Computed values

crystal	space group	system	method	remark	result
ScRhPtIn	I4̄m2	(100)-oriented surface, film thickness 6.4 Å	HSE12s	-	vacuum work function 3.92 eV
Mg₂ScNbO₆	Fm3̄m	-	SCAN+rVV10	-	conduction-band effective mass 0.31 m_0
SrGa₂Te₄	Cccm	-	r2SCAN + SOC	The undoped crystal's own electrons and holes change the coefficient by 10 μV/K or more up to 10¹⁸ per cm³ at 600 K and up to 10¹⁹ at 900 K, and the second set's often at heavier doping and lower temperature too. Those values, of which some even have their sign reversed, hang on the gap, and on giving electrons and holes the same relaxation time. r2SCAN usually makes a gap too narrow. HSE06 gives these bands a gap of 0.85 eV	intrinsic electrical conductivity divided by the relaxation time at room temperature 5.5e-05 ×10¹⁸ per Ω m s; intrinsic electrical conductivity divided by the relaxation time at 600 K 0.026 ×10¹⁸ per Ω m s; intrinsic electrical conductivity divided by the relaxation time at 900 K 0.26 ×10¹⁸ per Ω m s
O-Zr-Al glass (18.2 at.% Zr and 18.2 at.% Al, balance O)	-	Cᵢ, site-averaged	HSE	this method missed its lab check; a learned potential made the glass; only 2 of 6 sites gave a value	vertical transition level (+2 → +1) relative to the valence band maximum 5.07 eV; +2 → +1 charge transition level below the conduction band bottom, atoms fixed in the relaxed structure of charge state +2 0.43 eV